Computed values

r2SCAN+U gives Fe1 Li1 Na1 O3 (#15) an energy of formation of -1.74 eV/atom.
r²SCAN gives tavorite-type LiV(PO₄)(OH) an energy of formation of -2.35 eV/atom.
PET-OMat-S+D3(BJ) (machine-learned potential) gives Cd3 S4 Zn1 (#25) an energy of formation of -0.72 eV/atom.
r2SCAN+U predicts that Cr1 Mo1 O4 (#30) has an energy of formation of -2.11 eV/atom.
GGA-PBE predicts that HgZnSe2 (P3m1) has an energy of formation of -0.42 eV/atom.
r²SCAN gives Fe4AlSi8 (P4/mmm) an energy of formation of -0.18 eV/atom.
r²SCAN gives B2 Ir3 Lu1 (#191) an energy of formation of -0.73 eV/atom.
GGA-PBE predicts that Hf3 N8 Si3 (#146) (remark: doubtful: it includes the strain energy of another functional's geometry) has an energy of formation of -1.04 eV/atom.
GGA-PBE predicts that B2 C2 Ce1 (#127) has an energy of formation of -0.43 eV/atom.
r²SCAN gives podlesnoite (BaCa₂(CO₃)₂F₂) an energy of formation of -2.86 eV/atom.
HSEsol gives matlockite-type BaIF an energy of formation of -3.11 eV/atom.
r²SCAN gives Al1 Ir2 La1 (#166) an energy of formation of -0.91 eV/atom.
r²SCAN predicts that Ba2 O9 Sr1 Ti3 (#36) has an energy of formation of -3.40 eV/atom.
r²SCAN predicts that huntite-type YAl₃(BO₃)₄ has an energy of formation of -3.09 eV/atom.
HSE predicts that Li5 S4 Sb1 (#36) has an energy of formation of -1.12 eV/atom.
PET-OMat-S (machine-learned potential) predicts that As1 Ga6 N2 P3 (#1) has an energy of formation of -0.34 eV/atom.
r²SCAN gives Fe1 Sb1 Zr6 (#136) an energy of formation of -0.19 eV/atom.
r2SCAN+rVV10 gives Pd1 Se2 Tl2 (#65) an energy of formation of -0.42 eV/atom.
r²SCAN predicts that Ir2 Sc1 Y1 (#123) has an energy of formation of -0.96 eV/atom.
r²SCAN predicts that Bi1 Ca1 Cl1 O2 (#63) has an energy of formation of -2.21 eV/atom.
r²SCAN predicts that B1 Ni6 P2 (#139) has an energy of formation of -0.41 eV/atom.
r2SCAN+rVV10 predicts that Au1 I2 Rb1 (#205) has an energy of formation of -0.84 eV/atom.
r2SCAN+rVV10 gives Au1 Te1 Tl1 (#63) an energy of formation of -0.16 eV/atom.
r2SCAN+rVV10 predicts that Pd1 Te1 (#160) has an energy of formation of -0.37 eV/atom. Experiment gives Pd1 Te1 (P63/mmc) a formation enthalpy of -39 kJ/mol (298 K).